First-principles data

compound, symmetry, case, functional, result
Zr2CS MAX phase, -, "neutral sulfur monovacancy (V(S)), S-rich", DFT (r2SCAN), ΔEf 4.64 eV
Al5TaTi6, Cmmm, -, DFT (r2SCAN), "unscreened plasma frequency 2.07 eV; √⟨v_F²⟩ 1.85 ×10⁵ m/s; ρ0 × λ 22.5 ×10⁻¹⁶ Ω m²; ħω_p,min 1.95 eV; largest principal value of ωp 2.13 eV; electrical resistivity times electron mean free path (ρ·λ) for transport along the best axis 21.1 ×10⁻¹⁶ Ω m²"
CaC2-III, C2/m, -, DFT (r2SCAN), principal EFG component Vzz at the Ca site 1.48 ×10²¹ V/m²; ηQ(Ca) 0.91; absolute value of the nuclear quadrupole coupling constant of calcium 1.46 MHz; highest nuclear quadrupole resonance frequency of calcium 0.285 MHz
SnMgPAs, I2_12_12_1, -, TASK, directionally averaged hole effective mass (harmonic mean) 0.359 m_e
NbMo3, Immm, -, DFT (r2SCAN), electron-phonon resistivity at 300 K 4.7 micro-ohm cm
WHfS3Se, R3m, -, SCAN+rVV10, DOS within ~0.2 eV of EF 0.243 states/eV per atom
CsLiSnBr4Cl2, C2, -2% biaxial strain in the (001) plane, hybrid DFT (HSE06), lowest optical phonon frequency at Γ (imaginary shown as negative) 27.30 cm^-1
WMgO4, I4_1/amd, -, DFT (r2SCAN), density of states effective mass for electrons 1.8 m_e; effective density of states at the conduction band edge at 300 K 6e+19 cm^-3; energy separation to the next conduction band 0.29 eV; effective mass of holes 4.3 m_e; effective hole mass for density of states calculations 4.8 m_e; valence band effective density of states Nv at 300 K 2.6e+20 cm^-3
Sc2KF7, Cmmm, -, DFT (r2SCAN), a-axis hole effective mass 4.1 m_e; b-axis hole effective mass 9.6 m_e
TiNbCu2Si4, P4mm, -, DFT (r2SCAN), average Bader charge of Ti 1.30 e; average Bader charge of Nb 1.00 e; average Bader charge of Cu -0.24 e; average Bader charge of Si -0.46 e
InCu6Sr12, Im-3, -, DFT (r2SCAN), "absorption cross section per particle volume (C_abs/V) for a small sphere immersed in water, 400 to 700 nm 36 μm²/μm³; absorption cross section per particle volume (C_abs/V) for a small sphere immersed in water, 700 to 1350 nm 9.0 μm²/μm³"
KCl(100) (Fm-3m) covered by Hf2Si(001) (I4/mcm), -, -, r²SCAN+rVV10, shortest distance across the interface 2.81 Å; interface dipole 2.93 eV